DFT results

At the r2SCAN+rVV10 level, SrGa2Te4 (No. 66) shows a bulk modulus of 28 GPa.

According to r2SCAN, the ordered CsGa0.5Al0.5Se1.5S0.5(110) surface (No. 15) has a surface energy of 0.31 J/m2.

At the WC+SOC level, Nb4Ta3Mo2 (P-3m1) (at 8 GPa) (remark: doubtful) shows a density of states within about 0.2 eV of the Fermi level of 0.993 states/eV per atom.

At the r2SCAN level, SrMgSn3 (I-4m2) shows a field gradient Vzz (Sr) of 3.15 ×10²¹ V/m², a field gradient's asymmetry (Sr) of 0.00, a quadrupole coupling size (Sr) of 23.3 MHz, a highest NQR line (Sr) of 3.88 MHz, a field gradient Vzz (Mg) of -0.41 ×10²¹ V/m² and a field gradient's asymmetry (Mg) of 0.00.